{"compound": "Ni3CoFe", "space_group": "Cm, monoclinic", "method": "r2SCAN+rVV10", "total magnetic moment per atom [μB per atom]": 1.34}
{"compound": "Zn2Gd", "space_group": "Imma, orthorhombic", "method": "DFT-r2SCAN", "total magnetic moment per atom [μB per atom]": 2.59}
{"compound": "Cs2Ni3HfTe6", "space_group": "R-3m", "method": "DFT-r2SCAN", "total magnetic moment per atom [μB per atom]": 0.00}
{"compound": "RbCr2Se4", "space_group": "C2/m", "method": "r2SCAN+rVV10", "total magnetic moment per atom [μB per atom]": 0.76}
{"compound": "Au2TiSc", "space_group": "Pmm2, orthorhombic", "system": "1 + 1 superlattice", "method": "WC", "total magnetic moment per atom [μB per atom]": 0.14}
{"compound": "InMn2AgS4", "space_group": "I-42m, tetragonal", "method": "DFT-r2SCAN", "total magnetic moment per atom [μB per atom]": 0.00}
{"compound": "AlCuTeS", "space_group": "Cc, monoclinic", "method": "DFT-r2SCAN", "total magnetic moment per atom [μB per atom]": 0.00}
{"compound": "NiFe2Rh6Ti3", "space_group": "C2/m, monoclinic", "method": "DFT-PBEsol", "total magnetic moment per atom [μB per atom]": 0.39}
{"compound": "Co2RhFe", "space_group": "I-4m2, tetragonal", "system": "(100) surface, 7.2 Å film", "method": "DFT-HSE06", "total magnetic moment per atom [μB per atom]": 2.02}
{"compound": "NpBi3Rb3S8", "space_group": "R-3m, rhombohedral", "method": "r2SCAN+rVV10", "total magnetic moment per atom [μB per atom]": 0.00}
{"compound": "VPd2Pt", "space_group": "P4/mmm", "system": "-2.4% biaxial strain in the (100) plane", "method": "DFT-r2SCAN", "total magnetic moment per atom [μB per atom]": 0.34}
{"compound": "6H-perovskite Ir2NiBa3O9", "method": "r2SCAN+U", "total magnetic moment per atom [μB per atom]": 0.40}
{"compound": "In2ZnGeN4", "space_group": "Pc, monoclinic", "method": "HSE06+D3", "total magnetic moment per atom [μB per atom]": 0.00}
{"compound": "AgTi", "space_group": "Fd-3m, cubic", "method": "HSE12s", "total magnetic moment per atom [μB per atom]": 1.00}
{"compound": "AlNi8", "space_group": "I4/mmm, tetragonal", "method": "PBEsol+SOC", "total magnetic moment per atom [μB per atom]": 0.31}
{"compound": "GaY5S4", "space_group": "I4/m, tetragonal", "method": "DFT-r2SCAN", "total magnetic moment per atom [μB per atom]": 0.00}
{"compound": "KAsSeS", "space_group": "Cc, monoclinic", "method": "r2SCAN+rVV10", "total magnetic moment per atom [μB per atom]": 0.00}
{"compound": "ZnH2C4O4", "space_group": "C2/c, monoclinic", "method": "DFT-r2SCAN", "total magnetic moment per atom [μB per atom]": 0.00}
{"compound": "DyPo", "space_group": "R-3m", "method": "DFT-PBEsol", "total magnetic moment per atom [μB per atom]": 0.00}
{"compound": "RhAg6", "space_group": "I4/mmm", "method": "DFT-PBEsol", "total magnetic moment per atom [μB per atom]": 0.05}
{"compound": "Hf2NiO5", "space_group": "Pc, monoclinic", "method": "r2SCAN+U", "total magnetic moment per atom [μB per atom]": 0.00}
{"compound": "Al3Cr2Mo4C3", "space_group": "C2/c, monoclinic", "method": "DFT-r2SCAN", "total magnetic moment per atom [μB per atom]": 0.32}
{"compound": "Zn2Co3Ti2", "space_group": "R-3m, rhombohedral", "method": "DFT-r2SCAN", "total magnetic moment per atom [μB per atom]": 0.00}
{"compound": "TiAg3La2Ca3F18", "space_group": "P1, triclinic", "method": "PBE0", "total magnetic moment per atom [μB per atom]": 0.04}
{"compound": "AlInTiY", "space_group": "P4mm, tetragonal", "system": "on the lattice of YScInAl", "method": "DFT (LDA)", "total magnetic moment per atom [μB per atom]": 0.15}
{"compound": "NiV2O6", "space_group": "C2/m", "method": "DFT-HSE06", "total magnetic moment per atom [μB per atom]": 0.22}
{"compound": "CuLaTeS", "space_group": "P2_1/c, monoclinic", "method": "r2SCAN+rVV10", "total magnetic moment per atom [μB per atom]": 0.00}
{"compound": "Al2GaMg", "space_group": "P4/mmm, tetragonal", "method": "r2SCAN+rVV10", "total magnetic moment per atom [μB per atom]": 0.00}
{"compound": "HgGaO2", "space_group": "C2/m", "method": "r2SCANh", "total magnetic moment per atom [μB per atom]": 0.00}
{"compound": "Mn2Ce3N6", "space_group": "I4/mmm, tetragonal", "method": "DFT-r2SCAN", "total magnetic moment per atom [μB per atom]": 0.00}
{"compound": "RhCoMnTi", "space_group": "F-43m, cubic", "method": "DFT-r2SCAN", "total magnetic moment per atom [μB per atom]": 1.25}
{"compound": "Sc3Mg5", "space_group": "Cmmm", "method": "DFT-r2SCAN", "total magnetic moment per atom [μB per atom]": 0.02}